{"formula": "GaAu2", "sg": "Cmc2_1", "xc": "r2SCAN", "unit cell volume (24 atoms) [Å³]": 412.6, "volume per atom [Å³]": 17.19}
{"formula": "AlTaZr", "sg": "Imma", "xc": "PBEsol", "unit cell volume [Å³]": 225.1, "number of atoms in the cell": 12}
{"formula": "RhIrBaP2", "sg": "I-4m2", "xc": "r2SCAN", "unit cell volume [Å³]": 199.0, "number of formula units Z": 2, "volume per atom [Å³]": 19.90}
{"formula": "RuPdF6", "sg": "P3", "xc": "PBEsol", "unit cell volume [Å³]": 311.8, "number of atoms in the cell": 24, "volume per atom [Å³]": 12.99}
{"formula": "Zn4MgSSe4", "sg": "R3m", "xc": "PET-OMAD-S (machine-learned potential)", "unit cell volume (hexagonal axes) [Å³]": 672.2, "number of formula units Z": 3}
{"formula": "Mo3Sc2ZnN6", "sg": "P3m1", "xc": "r2SCAN+rVV10", "unit cell volume (Z = 1) [Å³]": 125.4}
{"formula": "SnCN2H5I3", "sg": "Amm2", "xc": "PET-MAD-S 1.6 (machine-learned potential)", "unit cell volume [Å³]": 512.9, "number of formula units Z": 2, "volume per atom [Å³]": 21.37}
{"formula": "InBN2", "sg": "P3m1", "xc": "AM05", "unit cell volume (Z = 1) [Å³]": 42.11}
{"formula": "Cd2Zn2STe3", "sg": "R3m", "xc": "HSE06", "unit cell volume (hexagonal axes) [Å³]": 713.1, "number of formula units Z": 3}
{"formula": "chalcopyrite LiInSe2", "sg": "I-42d", "xc": "PBEsol", "unit cell volume (Z = 4) [Å³]": 412.5}
{"formula": "ordered Sn0.5Ge0.5O2", "sg": "Cc", "xc": "PBE", "unit cell volume (24 atoms) [Å³]": 543.5}
{"formula": "GaMn4V3", "sg": "R-3m", "xc": "r2SCAN", "remark": "doubtful", "unit cell volume (hexagonal axes, 24 atoms) [Å³]": 327.4}
{"formula": "TaO5As", "sg": "P4/n", "xc": "r2SCAN", "unit cell volume [Å³]": 173.5, "number of formula units Z": 2}
{"formula": "IrNaS2", "sg": "R-3m", "xc": "PET-OMAD-S (machine-learned potential)", "unit cell volume (hexagonal axes, Z = 3) [Å³]": 209.7, "volume per atom [Å³]": 17.48}
{"formula": "YGe3", "sg": "Cmcm", "xc": "PET-MAD-S 1.6 (machine-learned potential)", "unit cell volume [Å³]": 330.1, "number of formula units Z": 4}
{"formula": "GaMnV4", "sg": "P4/mmm", "xc": "r2SCAN", "unit cell volume (6 atoms) [Å³]": 83.10}
{"formula": "HoRh", "sg": "Pm-3m", "xc": "RPBE", "unit cell volume [Å³]": 40.76, "number of formula units Z": 1}
{"formula": "Al2ScLaO6", "sg": "R32", "xc": "r2SCAN", "unit cell volume (hexagonal axes, 30 atoms) [Å³]": 307.7}
{"formula": "Hf2Si2SeS", "sg": "P4mm", "xc": "PBEsol", "unit cell volume [Å³]": 101.7, "number of formula units Z": 1, "volume per atom [Å³]": 16.95}
{"formula": "SnNi2Tm2", "sg": "P4/mbm", "xc": "r2SCAN", "unit cell volume [Å³]": 188.1, "number of atoms in the cell": 10}
{"formula": "Bi3Fe4V4As", "sg": "P-43m", "xc": "SevenNet-l3i5 (machine-learned potential)", "unit cell volume [Å³]": 198.8, "number of atoms in the cell": 12, "volume per atom [Å³]": 16.57}
{"formula": "WTi2", "sg": "P-3m1", "xc": "PBEsol", "unit cell volume [Å³]": 47.58, "number of formula units Z": 1}
{"formula": "Bi2TeBr", "sg": "R-3m", "xc": "r2SCAN+rVV10", "unit cell volume (hexagonal axes) [Å³]": 847.9, "number of formula units Z": 6, "volume per atom [Å³]": 35.33}
{"formula": "K2Ni2Br3Cl3", "sg": "P63/mmc", "xc": "r2SCAN+rVV10", "unit cell volume [Å³]": 499.8, "number of atoms in the cell": 20}